Calculated properties

Be2C (Fm-3m) | r²SCAN | highest polar longitudinal frequency: 954 cm-1
C2H10N2Nd2O16S4 (P-1) | r2SCAN and r2SCAN+rVV10 | highest polar longitudinal frequency: 3366 cm-1